First-principles data

Within r²SCAN, cubic Lu2Nb2O7 [Fd-3m, cubic] is found to have a N_5d(E_F) of Lu in states/(eV·Lu atom) of 0.004, a N_4f(E_F) of Lu in states/(eV·Lu atom) of 0.00, a N_4d(E_F) of Nb in states/(eV·Nb atom) of 0.16 and a N_2p(E_F) of O in states/(eV·O atom) of 0.005.
Within r²SCAN+rVV10, monoclinic KPrSiS4 [P21, monoclinic] (calculated at 300 K) is found to have a cubic anharmonic force as a percentage of the harmonic force at classical thermal displacements of 18, a 100 × τ_4ph⁻¹/τ_total⁻¹ for heat-carrying modes of 8 and a percentage of lattice thermal conductivity from wave-like tunnelling of 13.
rhombohedral UBrClF [R3m, rhombohedral] was studied in r²SCAN+rVV10, where its ΔE_hull equals 19 meV per atom, its atomization energy per atom equals 5.12 eV/atom, its crystallographic density D_x equals 6.23 g/cm³ and its formation energy with SOC equals -2.652 eV/atom.
tetragonal Y3Si2 [P4/mbm, tetragonal] was studied in GGA-PBEsol, where its ΔE_f equals -0.78 eV/atom.
Within HSE, LiAgTiO3 [C2/m] is found to have a ΔE_f of -2.21 eV/atom.
LiAgSrCl4 [Imma] was studied in r²SCAN+rVV10, where its ΔE_f equals -1.97 eV/atom.
The point defect Ca_Y in hexagonal YF3 [P63/m, hexagonal] was studied in HSE (remark: further charges may be stable), where its charge-state transition level (0/−) referenced to the VBM equals 1.22 eV and its charge-state transition level (0/−) under the CBM equals 9.21 eV.
Within r²SCAN, Sr2SnO4 [Pbam] (at 600 K) is found to have an a-axis lattice thermal conductivity of 3.4 W m⁻¹ K⁻¹, a κ_lat (b axis) of 4.1 W m⁻¹ K⁻¹ and a lattice part of the thermal conductivity along c of 5.7 W m⁻¹ K⁻¹.
Within r²SCAN, a dilute Cu solute in AgAu2 [Immm] (remark: it replaces Ag) is found to have a solution energy referenced to the solute chemical potential at saturation of 0.22 eV and a ΔV on adding the solute of -4.9 Å³ per solute atom.
Within HSE06+D3, monoclinic C2H6Zn [P21/c, monoclinic] (using the C2H6Cd cell parameters) (remark: doubtful) is found to have a hole conductivity effective mass (directional harmonic mean) of 2.882 m₀.
tetragonal Li2CaUF8 [I-4, tetragonal] was studied in r²SCAN+U, where its mean net atomic charge of Li from Bader analysis equals 0.92 e, its mean net atomic charge of Ca from Bader analysis equals 1.70 e, its mean net atomic charge of U from Bader analysis equals 2.91 e and its mean net atomic charge of F from Bader analysis equals -0.81 e.
Within r²SCAN+rVV10, amorphous As24Se39Te37 (remark: a learned potential made the glass) is found to have a dens. of 4.947 g/cm³, a Young's modulus of 16.203 GPa, an average number of nearest neighbors per atom of 2.320, a mean bond length ⟨d⟩ of 2.565 Å and a formation energy E_f of 0.041 eV/atom.
Within r²SCAN, orthorhombic LaBO3 [Pnma, orthorhombic] is found to have a calculated E_g of 5.25 eV.
The (11-28) facet of hexagonal WMoSe2S2 [P-6m2, hexagonal] was studied in r²SCAN+rVV10, where its surface energy σ equals 1.20 J/m^2.
Within r²SCAN, cubic MgPdAgZn [F-43m, cubic] is found to have a rigidity modulus of 30.3 GPa, a Young's modulus of 83.1 GPa, a Poisson's ratio (μ) of 0.37, a crystallographic density D_x of 8.11 g/cm³, a K of 108 GPa and a universal anisotropy index A^U of 5.9.
Within r²SCAN, monoclinic Si3B10C [Cm, monoclinic] is found to have a bulk elastic modulus of 184 GPa.